According to r2SCAN, a dilute Cu solute in Ti3B4 (space group Immm) (remark: it replaces B) has a solution energy at the solubility limit of 2.07 eV and a relaxation volume ΔV_rel of 9.0 Å³ per solute atom.

At the r2SCAN level, a dilute Cu solute in B2IrV2 (space group Pnnm, #58) (remark: it replaces Ir) shows a solution energy at the solubility limit of 0.62 eV and a relaxation volume ΔV_rel of -2.7 Å³ per solute atom.

At the r2SCAN level, a dilute P solute in IrLaSi (space group P2_13, #198) (remark: it replaces Si) shows a solution energy at the solubility limit of 0.46 eV and a relaxation volume ΔV_rel of -4.7 Å³ per solute atom.

At the r2SCAN level, a dilute Mg solute in L12 Al3Ti (remark: it replaces Ti) shows a solution energy at the solubility limit of 0.29 eV and a relaxation volume ΔV_rel of 5.5 Å³ per solute atom.

At the r2SCAN level, a dilute Cu solute in H-phase AlCTi2 (remark: it replaces Al) shows a solution energy at the solubility limit of 1.04 eV and a relaxation volume ΔV_rel of -2.9 Å³ per solute atom.

At the r2SCAN level, a dilute Al solute in C4NSc8 (space group R-3m, #166) (remark: it replaces Sc) shows a solution energy at the solubility limit of 1.08 eV and a relaxation volume ΔV_rel of -6.3 Å³ per solute atom.

At the r2SCAN level, a dilute Al solute in CaZn2 (space group P6_3/mmc, #194) (remark: it replaces Zn) shows a solution energy at the solubility limit of 0.01 eV and a relaxation volume ΔV_rel of 2.6 Å³ per solute atom.

According to r2SCAN, a dilute Sb solute in IrO4Sr2 (space group I4_1/acd, #142) (remark: it replaces Ir) has a solution energy at the solubility limit of 0.39 eV and a relaxation volume ΔV_rel of 5.2 Å³ per solute atom.

At the r2SCAN level, a dilute Cu solute in In4Sr (space group I4/mmm, #139) (remark: it replaces In) shows a solution energy at the solubility limit of 0.02 eV and a relaxation volume ΔV_rel of -21.1 Å³ per solute atom.

According to r2SCAN, a dilute Si solute in Ga4Ir4Sr3 (space group I-43m, #217) (remark: it replaces Ga) has a solution energy at the solubility limit of 0.26 eV and a relaxation volume ΔV_rel of -4.1 Å³ per solute atom.

At the r2SCAN level, a dilute Sb solute in CsCl-type RuSi (remark: it replaces Si) shows a solution energy at the solubility limit of 2.17 eV and a relaxation volume ΔV_rel of 10.3 Å³ per solute atom.

According to r2SCAN, dilute Ta at the Ru position in rutile O2Ru has a solution energy at the solubility limit of 0.26 eV and a relaxation volume ΔV_rel of 4.7 Å³ per solute atom.